Computed values

r²SCAN run on Ba2ZnN2 in I4/mmm, neutral Li interstitial, 25-atom cell, from the pure elements finished: formation energy = 0.77 eV
PET-OMat-S (machine-learned potential) run on hafnium vanadium aluminum carbide Hf3VAl2C2 in P3m1 finished: bulk modulus K = 142 GPa
r²SCAN+rVV10 run on non-crystalline La2O3-doped ZrO2 (22.7 mol% La2O3) (remark: a learned potential made the glass) finished: gravimetric density = 5.624 g/cm3, E-modulus = 106.576 GPa, average cation coordination = 6.451, mean nearest-neighbour bond distance = 2.271 angstrom, formation energy = -3.703 eV atom⁻¹
r²SCAN+rVV10 run on Zr3GeO8(001) (I-42m) on a SiO2(001) (P4_12_12) substrate finished: shortest interatomic distance across the interface = 1.65 angstrom, interface dipole potential = -1.03 eV
HSE06 run on ordered BBr0.5Cl2.5 in Pm finished: calculated minimum direct energy gap = 5.73 eV, calculated fundamental gap including spin–orbit effects = 5.35 eV
r²SCAN+rVV10 run on CrNbS5 in P21/m, at 300 K finished: median mean free path of heat-carrying phonons = 37 nm, median velocity of the phonons responsible for heat conduction = 2.5 km s⁻¹, median lifetime of heat-carrying phonons = 14 ps
r²SCAN run on calcium zinc gallium silicide Ca2Zn4Ga3Si in P-4m2 finished: real part of the relative permittivity at 633 nm = 0.12, imaginary part of the dielectric constant at a wavelength of 633 nm = 21
HSE06+D3 run on CuBeAuSnTe4 in I-4 finished: net magnetization = 0.00 μ_B/atom
r²SCAN+U run on K2Co3V2O8(OH)2 in C2/m finished: CBM effective mass = 17.00 m_0
r²SCAN+rVV10 run on manganese(II) thiocyanate (Mn(SCN)2) in C2/m, (112) facet finished: specific surface energy = 0.19 J/m²
r²SCAN run on samarium manganese gallium sulfide Sm3MnGaS7 in P6_3, (11-20) facet, Sm termination above SmS2, from the bulk band edges (remark: 4f levels left out) finished: surface electron affinity (EA) = 2.20 eV
r²SCAN run on (Ag0.3665Cu0.6335)2ZnSnS4 in I-42m, statistically disordered mixed crystal finished: mixing energy = 7.9 meV/atom, interaction parameter Ω = 0.136 eV per shared site, volumetric mass density = 4.69 g/cm3, excess volume relative to Vegard's law = -0.2 %
HSE06 run on PtPd6Au2 intermetallic in C2/m finished: DOS within ~0.4 eV of E_F = 1.002 states/eV per atom
r²SCAN+rVV10 with HSE06 band edges run on LaBr3(10-11) (P6_3/m)/Si(110) (Fd-3m) junction, fit 3 finished: valence-band edge of LaBr3 above that of Si = -2.33 eV, conduction-band edge of LaBr3 above that of Si = 0.962 eV
r²SCAN with HSE06 band edges run on calcium selenogallate (CaGa2Se4) in Fddd, Ca antisite on the Ga site (Ca_{Ga}), 32h position, fractional coordinates 0.08, 0.3, 0.25 (remark: further charges may be stable) finished: (0/-) level relative to the valence band maximum = 0.72 eV, (0/-) level's depth below the conduction band minimum = 2.31 eV
HSE06 run on CmSb3O9 in Cmcm finished: calculated band-gap energy = 3.34 eV
r²SCAN run on La3Y in P-6m2 finished: resistivity–mean free path product along the worst axis = 20.5 ×10⁻¹⁶ Ω m²
r²SCAN run on xenotime thulium phosphate (remark: 4f levels left out) finished: energy above the hull (EAH) = 0.0 meV/atom, volumetric mass density = 6.37 g/cm3
r²SCAN+U shifted to the HSE06 gap run on Cu2Mn3Ti(PO4)6 in P1 finished: calculated optical absorption onset relative to E_g = 0.15 eV, energy at which direct absorption first reaches 10 per micrometre = 3.12 eV, absorption coefficient at 589 nm from direct transitions = 0.00 per μm, maximum theoretical PV efficiency for a 0.5-micrometer-thick absorber (direct absorption only) = 15.5 %
r²SCAN with HSE06 band edges run on K3(SeO4)F in I4/mcm, S atom occupying an O lattice site (S_{O}), in the growth regime where the defect forms most readily (remark: further charges may be stable) finished: energy of formation for net charge +2 with the electron chemical potential at the VBM = 2.84 eV, energy of formation for net charge +1 with the electron chemical potential at the VBM = 3.96 eV, energy of formation for net charge 0 with the electron chemical potential at the VBM = 5.17 eV
r²SCAN+rVV10 run on SnI2O6F2 in P21 finished: average Bader charge of Sn = 2.73 e, average Bader charge of I = 2.81 e, average Bader charge of O = -1.14 e, average Bader charge of F = -0.76 e
r²SCAN run on HfVP in Pnma finished: calculated band-gap energy = 0.00 eV
r²SCAN run on CoPt14Cu in Amm2 finished: atomic volume = 14.9 Å^3/atom
an optimally tuned hybrid (PBE-based, with a spin-orbit correction) run on Ba3(AsO4)2 in R-3m finished: calculated E_g^dir − E_g (optimally tuned hybrid) = 0.22 eV
PET-OMAD-S (machine-learned potential) run on magnesium niobium antimonide MgNbSb in P4/nmm finished: lowest zone-center optical phonon frequency (negative if imaginary) = 87.04 1/cm
r²SCAN run on Ag3InF6 in R-3c finished: V_zz(F) = 5.93 ×10²¹ V/m², η_Q(F) = 0.37
r²SCAN run on platinum bismuth phosphide Pt6Bi2P in C2/m finished: V_zz(Bi) = -7.88 ×10²¹ V/m², η_Q(Bi) = 0.82, Bi quadrupolar coupling constant C_Q (absolute value) = 80.5 MHz, maximum bismuth nuclear quadrupole resonance (NQR) frequency = 12.6 MHz, V_zz(P) = -1.36 ×10²¹ V/m², η_Q(P) = 0.56
r²SCAN run on La5Mg24 intermetallic in I-43m (remark: metallic, and in good metals electrons carry most of the heat) finished: B/G ratio = 2.26, speed of sound (longitudinal) = 4.46 km s⁻¹, v_t = 2.35 km s⁻¹, v_m = 2.63 km s⁻¹, T_D = 264 K, minimum phonon thermal conductivity = 0.58 W/m-K
r²SCAN run on PmCoH6 in R-3m (remark: 4f levels left out) finished: energy above the hull (EAH) = 0.0 meV/atom, volumetric mass density = 5.55 g/cm3
r²SCAN+U run on Ni0.75Mg0.25Ta2O6 in P42/mnm, random alloy finished: mixing energy = 0.0 meV/atom, interaction parameter Ω = 0.000 eV per shared site, volumetric mass density = 8.26 g/cm3, excess volume relative to Vegard's law = 0.0 %
r²SCAN+U run on MgCr2O2(PO4)2 in P1 finished: elastic modulus c45 = 22.3 GPa, elastic modulus c46 = 13.5 GPa, elastic modulus c56 = 14.3 GPa
DD-r²SCANH with spin-orbit coupling run on yttrium oxide (Y2O3) in P6_3/mmc finished: difference between the lowest direct and fundamental band gaps (E_dir − E_g) in DD-r2SCANH = 0.00 eV